Calculated properties

ordered Mg0.8Zn0.2S in R3m, rhombohedral by r2SCAN+rVV10 → G-modulus 22 GPa, Young modulus 60 GPa
Rb2Pb4O7 in P-1, triclinic by r²SCAN → K0 40 GPa
Sc3PtGa3Ge2 in P-62m, hexagonal by r²SCAN → abs. cross section per particle volume (small sphere in water, 400–700 nm) 9.8 μm²/μm³, abs. cross section per particle volume (small sphere in water, 700–1350 nm) 4.2 μm²/μm³
CsAcF4 in P4/mmm, tetragonal, +1% uniaxial strain along [001] by r²SCAN → mean ε_trans -0.212 %
PtNb2S4Se2 in C2/m, monoclinic, +2.4% biaxial strain in the (010) plane, other dimensions held by rVV10 → density of states within about 0.2 eV of the Fermi energy 0.191 states/eV per atom, ΔE vs. the undeformed cell 8.292 meV per atom, mean in-plane stress σ∥ (positive = tensile) 2.463 GPa
La3ScO6 in R-3 by r²SCAN → self-trapped hole level depth 1.58 eV, self-trapping energy EST of a hole 0.50 eV
RbSr10SnSb9 in Iba2, orthorhombic by r2SCANh → heat of formation -1.15 eV per atom
Na2Mn2Si2O7 in P21/c, monoclinic by r2SCAN+U → electron density-of-states effective mass 0.47 m₀, effective density of states in the conduction band at room temperature 8e+18 cm^-3, ΔE to next CB (same spin) 0.87 eV, mdh* 18 m₀, effective density of states in the valence band at room temperature 1.8e+21 cm^-3, splitting between the top valence band and the next same-spin band 0.16 eV
ordered ScMg0.5Zn1.5 in P-3m1, trigonal by r²SCAN → ε2 at 0.5 eV excluding the intraband (Drude) term 83, ε2 at 0.75 eV excluding the intraband (Drude) term 47, ε2 at 1 eV excluding the intraband (Drude) term 31, ε2 at 1.25 eV excluding the intraband (Drude) term 22, ε2 at 1.5 eV excluding the intraband (Drude) term 16, ε2 at 2 eV excluding the intraband (Drude) term 15
Mg2Rh5AlB2 in P4/mbm, tetragonal by r²SCAN → real part ε1 of the complex permittivity for 633 nm light 0.85, ε″(633 nm) 15
C2H3InO5 in I-42d, tetragonal by r2SCAN and r2SCAN+rVV10 → static dielectric constant 5.7
Sr5Nb4O15 in P-3c1, trigonal, Nb 3d5/2 core level by HSE06 → binding energy with respect to the top of the valence band 202.79 eV